DFT results

orthorhombic Zr4CN (No. 74) / PBEsol / formation energy from the elements -1.02 eV/atom
monoclinic Ir4Rh2Co3 (No. 12) / r2SCAN / formation energy from the elements 0.02 eV/atom
monoclinic In3FeCaO4 (No. 12) / r2SCAN / formation energy from the elements -1.68 eV/atom
monoclinic MoCu2O4 (No. 15), spin-restricted / r2SCANh / formation energy from the elements -1.36 eV/atom
t-tellurium / r2SCAN+rVV10 / formation energy from the elements 0.00 eV/atom; vs lab value: Te (amorphous): formation enthalpy = 2.7 kcal/mol (298 K, relative to crystalline Te)
hexagonal NiCu3Mo2 (No. 187) / PBEsol / formation energy from the elements 0.27 eV/atom
tetragonal AuNb7 (No. 123) / HSE06 (remark: doubtful: it includes the strain energy of another functional's geometry) / formation energy from the elements -0.08 eV/atom
monoclinic C4H10N8O8 (No. 14) / r2SCAN+rVV10 / formation energy from the elements -0.20 eV/atom
tetragonal ZnAl (No. 141) / SCAN (remark: doubtful: it includes the strain energy of another functional's geometry) / formation energy from the elements 0.01 eV/atom
ZrAgPdAu (Pmmm) / HSE06 / formation energy from the elements -0.32 eV/atom
rhombohedral Np3YNa4Se8 (No. 166) / r2SCAN+rVV10 / formation energy from the elements -1.80 eV/atom
monoclinic aluminium selenide (Al2Se3) (No. 11) / r2SCAN+rVV10 / formation energy from the elements -0.93 eV/atom; vs lab value: Al2Se3 (monoclinic, Cc): formation enthalpy = -566.9 kJ/mol, or -1.175 eV/atom (298.15 K)
tetragonal Al4GaIr5 (No. 123) / PBEsol / formation energy from the elements -0.82 eV/atom
rhombohedral NaK4H5 (No. 166) / r2SCAN / formation energy from the elements -0.27 eV/atom
triclinic SnCdAgCuSSe3 (No. 1) / PET-OMAD-S (machine-learned potential) / formation energy from the elements -0.33 eV/atom
monoclinic GaBa2Se4 (No. 14) / revPBE+D3 / formation energy from the elements -1.46 eV/atom
monoclinic Cd2Cs4Se3S (No. 8) / PBEsol / formation energy from the elements -1.03 eV/atom
RbMg2In2Cl7 (C2/m) / r2SCAN+rVV10 / formation energy from the elements -1.83 eV/atom
monoclinic Cu3SrBaO5 (No. 12), C2/m ordered phase, 100% dissimilar pairs / SevenNet-l3i5 (machine-learned potential) / formation energy from the elements -1.43 eV/atom
rutile MgF2 (P42/mnm) / HSE06 / formation energy from the elements -3.69 eV/atom; vs lab value: formation enthalpy = -1124.2 kJ/mol (298 K)
monoclinic LiH3NBr (No. 4) / r2SCAN+D3(BJ) / formation energy from the elements -0.93 eV/atom
triclinic Tl2Cu3Se4O12 (No. 2) / r2SCAN+U / formation energy from the elements -0.91 eV/atom
monoclinic SnMg2I6 (No. 12) / r2SCAN+rVV10 / formation energy from the elements -0.98 eV/atom
trigonal Pt2NbTaSe6Te2 (No. 156), (2,2) superlattice / optB88-vdW (remark: doubtful: it includes the strain energy of another functional's geometry) / formation energy from the elements -0.45 eV/atom
IrRe3 (Pm-3m) / vdW-DF-cx / formation energy from the elements -0.10 eV/atom
monoclinic Sn2SSe3 (No. 12) / r2SCAN+D3(BJ) / formation energy from the elements -0.48 eV/atom
hexagonal TlSb2 (No. 191) / TPSS (remark: doubtful: it includes the strain energy of another functional's geometry) / formation energy from the elements 0.03 eV/atom
tetragonal lanthanum oxybromide (LaOBr) (No. 129) / optB86b-vdW / formation energy from the elements -3.14 eV/atom
Ta2Te2Se3S3 (Pm), 1 + 1 superlattice / HSE06 / formation energy from the elements -0.52 eV/atom
hexagonal Ta6HfP4 (No. 187) / r2SCAN / formation energy from the elements -0.78 eV/atom
monoclinic SrBa2Ge2 (No. 14) / r2SCAN / formation energy from the elements -0.65 eV/atom
trigonal ErBaP2O8 (No. 164) / PBEsol / formation energy from the elements -2.71 eV/atom